r²SCAN predicts that MgTa2N4 (space group Cmcm) has a unit cell volume of 310.8 Å³, a number of atoms in the cell of 28 and a volume per atom of 11.10 Å³.
SevenNet-l3i5 (machine-learned potential) gives Pd2InSb (space group P21/c, No. 14) a unit cell volume of 320.6 Å³, a number of atoms in the cell of 16 and a volume per atom of 20.04 Å³.
r2SCAN+D3(BJ) gives SrLa4Pt4 (space group I4/m, No. 87) a unit cell volume (18 atoms) of 541.6 Å³.
r²SCAN predicts that FeF2 (iron(II) fluoride) (space group Pa-3, No. 205) has a unit cell volume (Z = 4) of 133.4 Å³ and a volume per atom of 11.12 Å³.
r²SCAN gives Au2HgSiS3Te (space group Cm) a unit cell volume of 406.0 Å³ and a number of formula units Z of 2.
PET-OMAD-S (machine-learned potential) predicts that In2GaAs3 (space group I-4m2, No. 119) has a unit cell volume (12 atoms) of 316.2 Å³.
PET-OMat-S (machine-learned potential) predicts that CrMoB4 (space group P6/mmm, No. 191) has a unit cell volume of 98.24 Å³, a number of atoms in the cell of 12 and a volume per atom of 8.187 Å³.
LDA predicts that Zn5S2Te3 (space group I-4m2) has a unit cell volume of 469.2 Å³, a number of formula units Z of 2 and a volume per atom of 23.46 Å³.
PET-OMAD-S (machine-learned potential) predicts that pyrite-type silica has a unit cell volume (12 atoms) of 88.41 Å³.
r²SCAN predicts that Ti2ZrCN2 (space group I4/mmm, No. 139) has a unit cell volume of 129.5 Å³ and a number of atoms in the cell of 12.
PBE gives W7Ta (space group P-4m2, No. 115) a unit cell volume (Z = 1) of 132.7 Å³.
PET-MAD-S 1.6 (machine-learned potential) predicts that NaPdTl2F6 (space group I4/mmm, No. 139) has a unit cell volume of 312.5 Å³, a number of atoms in the cell of 20 and a volume per atom of 15.63 Å³.
WC gives K4TlF5 (space group I4, No. 79) a unit cell volume (20 atoms) of 384.2 Å³.
PBEsol gives Lu2FeCoC2 (space group Pmmm) a unit cell volume (Z = 1) of 83.16 Å³ and a volume per atom of 13.86 Å³.
PBEsol gives perovskite cesium calcium hydride (space group Pm-3m, No. 221) a unit cell volume of 93.46 Å³ and a number of atoms in the cell of 5.
PBEsol predicts that SnHfSiO6 (space group P2) has a unit cell volume of 179.9 Å³ and a number of atoms in the cell of 9.